DFT results

At the DFT-r2SCAN level, Ca4MgSn3 [I4/mcm, No. 140] shows a DOS at the Fermi level (SOC included) of 0.75 per eV per atom.
According to DFT-r2SCAN, Sr5Zn2Sn [I4/mcm] has a DOS at the Fermi level (SOC included) of 0.73 per eV per atom.
At the DFT-r2SCAN level, MnAu6In [P4/mmm] shows a DOS at the Fermi level (SOC included) of 0.36 per eV per atom.
According to DFT-r2SCAN, BaPt3In4 [P4/mmm] has a DOS at the Fermi level (SOC included) of 0.50 per eV per atom.
At the DFT-r2SCAN level, Ti3NbIr2 [Cmmm, No. 65] shows a DOS at the Fermi level (SOC included) of 0.46 per eV per atom and a cohesive energy with SOC of 6.25 eV atom⁻¹.
According to DFT-r2SCAN, Mg3GaSn4 [Pmmm, No. 47] has a DOS at the Fermi level (SOC included) of 0.40 per eV per atom.
At the DFT-r2SCAN level, HfZn5 [Cmmm] shows a DOS at the Fermi level (SOC included) of 0.32 per eV per atom and a cohesive energy with SOC of 2.37 eV atom⁻¹.
According to DFT-r2SCAN, WCrB2 [Amm2] has a DOS at the Fermi level (SOC included) of 0.53 per eV per atom and a cohesive energy with SOC of 6.26 eV atom⁻¹.
According to DFT-r2SCAN, Ta4WRh [P4/mmm, No. 123] has a DOS at the Fermi level (SOC included) of 0.59 per eV per atom and a cohesive energy with SOC of 7.39 eV atom⁻¹.
At the r2SCAN+rVV10 level, K3Pb2ZrS6 [C2/m] shows a DOS at the Fermi level (SOC included) of 0.39 per eV per atom.
At the DFT-r2SCAN level, La3Au2O [C2/c, No. 15] shows a DOS at the Fermi level (SOC included) of 0.69 per eV per atom.
According to DFT-r2SCAN, TaNbVRh [P4mm, No. 99] has a DOS at the Fermi level (SOC included) of 0.71 per eV per atom and a cohesive energy with SOC of 6.24 eV atom⁻¹.